DFT results

With r²SCAN+D3(BJ), we obtain for bismuth disulfide [P2₁] a unit cell volume (12 atoms) of 287.4 Å³.

Calculations on AuScNI [R3m] with rev-vdW-DF2 yield a conventional cell volume (hexagonal axes) of 227.6 Å³ and a number of formula units Z of 3.

Calculations on Fe₃Sn [P6₃/mmc] with CHGNet 0.3.0 (machine-learned potential) yield a cell volume (Z = 2) of 113.4 Å³.

With MACE-MPA-0 (machine-learned potential), we obtain for Fe4Pt3 [I4/mmm] a unit cell volume of 192.9 Å³, a number of formula units Z of 2 and a volume per atom of 13.78 Å³.

With r²SCAN+rVV10, we obtain for AsInSeSn [P3m1] a unit cell volume of 116.8 Å³ and a number of formula units Z of 1.

With DFT (PBE), we obtain for B1 lead(II) selenide a unit cell volume (8 atoms) of 240.6 Å³ and a volume per atom of 30.07 Å³.

Calculations on As₂CuSn [I4̄2d] with MACE-MPA-0 (machine-learned potential) yield a cell volume (Z = 4) of 397.1 Å³.

With DFT (PBE), we obtain for CuAu-ordered Ga₀.₅Al₀.₅N a volume of the conventional unit cell of 44.78 Å³ and a number of atoms in the cell of 4.

With DFT (LDA), we obtain for B2 NiAl [Pm-3m] a conventional cell volume of 22.84 Å³ and a number of formula units Z of 1.

Calculations on In₂LuN₄Sc [P2/m] with mBEEF yield a cell volume of 100.4 Å³ and a number of atoms in the cell of 8.

Calculations on HgMg₃SSe₃ [Pm] with DFT (PBEsol) yield a unit cell volume of 207.1 Å³ and a number of formula units Z of 1.

Calculations on pentatungsten trisilicide [I4/mcm] with DFT (LDA) yield a unit cell volume (32 atoms) of 448.3 Å³ and a volume per atom of 14.01 Å³.